[r2SCAN+rVV10] Y4BiTe3 (space group Cmmm, No. 65): unit-cell volume (16 atoms) = 471.4 Å³
[r²SCAN] ZnBeBPN4 (space group I-4, No. 82): unit-cell volume = 129.6 Å³, number of atoms in the cell = 16, volume per atom = 8.100 Å³
[GGA-PBEsol] KGaBr6 (space group P1, No. 1): volume of the unit cell (Z = 1) = 292.3 Å³, volume per atom = 36.53 Å³
[rVV10] Sr2AgP (space group R-3m, No. 166): volume of the unit cell (hexagonal axes, Z = 3) = 395.3 Å³
[r²SCAN] SrCuF5 (space group C2/c, No. 15): unit cell volume = 427.6 Å³, number of formula units Z = 4
[LAK] CuAu-type In0.5Ga0.5P: unit cell volume (4 atoms) = 95.05 Å³
[PBE+D3(BJ)] SnWS2Se2 (space group P-6m2, No. 187): unit cell volume (Z = 1) = 124.4 Å³
[MEAM (force field)] MnFe3Ni4 (space group I4/mmm, No. 139): conventional cell volume (16 atoms) = 184.8 Å³
[MS-PBEl] BaZrPd2Sb2 (space group P-3m1, No. 164): volume of the conventional unit cell (Z = 1) = 148.8 Å³
[r2SCAN+U] Fe2Mo3O12 (space group R-3c, No. 167): conventional cell volume (hexagonal axes) = 1799 Å³, number of atoms in the cell = 102, volume per atom = 17.64 Å³
[r2SCANh] double perovskite Sr2AlNbO6: unit cell volume (Z = 4) = 468.6 Å³
[PET-OMAD-S+D3(BJ) (machine-learned potential)] Al2Se3S2 (space group Cm, No. 8): cell volume = 289.4 Å³, number of atoms in the cell = 14, volume per atom = 20.67 Å³
[r²SCAN] rock-salt GeSe (space group Fm-3m, No. 225): unit cell volume = 177.2 Å³, number of formula units Z = 4
[r2SCAN+rVV10] Na2RuIrO6 (space group R3, No. 146): volume of the conventional unit cell (hexagonal axes) = 365.7 Å³, number of formula units Z = 3
[SevenNet-l3i5 (machine-learned potential)] PbMg2SeTe2 (space group Imm2): conventional cell volume (Z = 2) = 438.2 Å³
[r²SCAN] SrAu4Zn (space group C2/m, No. 12): cell volume (24 atoms) = 507.8 Å³